Calculated properties

At the r²SCAN+U level, NaYCo6F16 (I422) shows a cell volume (Z = 2) of 544.8 Å³ and a volume per atom of 11.35 Å³.

According to DFT-PBEsol, Sn2PbSi (P3m1) has a cell volume (8 atoms) of 255.3 Å³ and a volume per atom of 31.91 Å³.

According to DFT-PBE, Cs2PbGeCl6 (P4/mmm) has a cell volume (10 atoms) of 342.2 Å³ and a volume per atom of 34.22 Å³.

According to DFT (LDA), Pb3Sn2S3Se2 (R3m) has a cell volume (hexagonal axes) of 758.6 Å³ and a number of formula units Z of 3.

According to WC, Li2ScYSe4 (P2/m) has a cell volume of 169.4 Å³ and a number of atoms in the cell of 8.

According to HSEsol, Hf3ZrN3 (R3m) has a cell volume (hexagonal axes) of 275.1 Å³ and a number of formula units Z of 3.

At the HSEsol level, Nb2Pd (P4/nmm) shows a cell volume (Z = 2) of 98.75 Å³ and a volume per atom of 16.46 Å³.

At the r²SCAN+rVV10 level, C8H6ClF3N2O4 (P-1) shows a cell volume (Z = 2) of 505.0 Å³.